antiperovskite PbCa3O; DFT (r2SCAN); volume of the unit cell 114.3 Å³; number of atoms in the cell 5
PbNi2Ti in Fm-3m; OFR2; volume of the unit cell (16 atoms) 231.2 Å³; volume per atom 14.45 Å³
GaW in I4_1/amd; DFT (PBEsol); volume of the unit cell 243.7 Å³; number of atoms in the cell 16
SnGa2CdSb4 in Cm; DFT (PBEsol); volume of the unit cell (16 atoms) 502.4 Å³
La4GeTe3 in Cmmm; r²SCAN+rVV10; volume of the unit cell (Z = 2) 531.5 Å³
Mn5Li2F12 in P2_1/c; r²SCAN+U; volume of the unit cell (38 atoms) 474.2 Å³
GaY3C in Pm-3m; DFT (r2SCAN); volume of the unit cell (Z = 1) 114.4 Å³; volume per atom 22.89 Å³
PbCsCl2Br perovskite in P4/mmm; SevenNet-l3i5 (machine-learned potential); volume of the unit cell (5 atoms) 198.1 Å³; volume per atom 39.61 Å³
MnFePdNi in Pmmm; SevenNet-l3i5 (machine-learned potential); volume of the unit cell 50.75 Å³; number of atoms in the cell 4
Ti4SiC2S in P-6m2; DFT (r2SCAN); volume of the unit cell (8 atoms) 101.4 Å³; volume per atom 12.68 Å³
CrWN2 in P-3m1; DFT (r2SCAN); volume of the unit cell 36.40 Å³; number of formula units Z 1; volume per atom 9.100 Å³
CaSb2O4 in C2/m; rVV10; volume of the unit cell (Z = 4) 474.1 Å³; volume per atom 16.93 Å³
Cs2MgGeS4 in I-42m; DFT (r2SCAN); volume of the unit cell 466.0 Å³; number of formula units Z 2
ordered Rb1.5K0.5PdTeO5 in Pmmn; DFT (r2SCAN); volume of the unit cell 552.6 Å³; number of atoms in the cell 36
Ga3AlAg4Sc4 in Imm2; DFT (r2SCAN); volume of the unit cell 443.7 Å³; number of formula units Z 2
Re2Cr2Sr3O12 in P-4m2; DFT (r2SCAN); volume of the unit cell (Z = 1) 229.7 Å³; volume per atom 12.09 Å³
ScLa2As in I4/mmm; DFT (r2SCAN); volume of the unit cell (Z = 4) 472.3 Å³
NbPtGa in P-62m; DFT (PBEsol); volume of the unit cell (9 atoms) 141.0 Å³; volume per atom 15.67 Å³
TiSc3N4 in Cmmm; DFT (r2SCAN); volume of the unit cell (Z = 2) 172.6 Å³; volume per atom 10.79 Å³
Co4Fe in P-3m1; PET-OMat-S (machine-learned potential); volume of the unit cell (10 atoms) 109.4 Å³
HgCa2O3 in R-3m; hybrid DFT (HSE06); volume of the unit cell (hexagonal axes, 18 atoms) 287.6 Å³; volume per atom 15.98 Å³
ThCrN2 in P4/mmm; DFT (r2SCAN); volume of the unit cell 52.64 Å³; number of atoms in the cell 4
ZnNiBaH6 in P-6m2; DFT-LDA; volume of the unit cell (9 atoms) 86.45 Å³; volume per atom 9.605 Å³
TlAlPAs in I41md; DFT (r2SCAN); volume of the unit cell 332.9 Å³; number of atoms in the cell 16
CuFe3Zr3Ge2 in P-62m; DFT (r2SCAN); volume of the unit cell 146.1 Å³; number of formula units Z 1
Co4LuYGe4 in Cmmm; hybrid DFT (HSE06); volume of the unit cell (Z = 2) 304.0 Å³
rock-salt ZnTe in Fm-3m; DFT (PBE); volume of the unit cell (Z = 4) 191.0 Å³
NbB3 in P6/mmm; DFT (r2SCAN); volume of the unit cell 78.72 Å³; number of atoms in the cell 8
Y2Pt2Sn in P4/mbm; DFT (PBE); volume of the unit cell (Z = 2) 223.0 Å³; volume per atom 22.30 Å³
CdSnPbSe3 in P2_1/m; SevenNet-0 (machine-learned potential); volume of the unit cell (Z = 2) 374.7 Å³; volume per atom 31.23 Å³
LiInO in P4_222; MACE-MPA-0 (machine-learned potential); volume of the unit cell (12 atoms) 204.6 Å³
AlInO3 in P6_3/mmc; PBE+D3(BJ); volume of the unit cell 110.6 Å³; number of formula units Z 2; volume per atom 11.06 Å³